- YNbO4 (P2/c): AM05 unit cell volume 145.5 Å³, number of atoms in the cell 12